Within r2SCAN+rVV10, strontium hexafluorosilicate (SrSiF6) in R-3m is found to have a volume of the unit cell (hexagonal axes) of 274.1 Å³ and a number of formula units Z of 3.
Al2Co3Zn in P4/mmm was studied in SCAN, where its volume of the unit cell (Z = 1) equals 66.90 Å³.
Sc2Te3 in R-3c was studied in DFT-HSE06, where its volume of the unit cell (hexagonal axes, Z = 6) equals 910.5 Å³.
triclinic perovskite bismuth nickelate was studied in r2SCAN+U, where its volume of the unit cell (20 atoms) equals 236.6 Å³ and its volume per atom equals 11.83 Å³.
β-Ir2CeSi2 was studied in DFT-r2SCAN, where its volume of the unit cell equals 170.4 Å³ and its number of formula units Z equals 2.
Al2InAs2Sb in I-4m2 was studied in rSCAN, where its volume of the unit cell equals 320.5 Å³, its number of formula units Z equals 2 and its volume per atom equals 26.71 Å³.
Within r2SCAN+D3(BJ), XeBr2 in I4/mmm is found to have a volume of the unit cell of 281.7 Å³ and a number of formula units Z of 2.
Within DFT-PBEsol, AgNiCo in I4mm is found to have a volume of the unit cell (Z = 2) of 75.40 Å³ and a volume per atom of 12.57 Å³.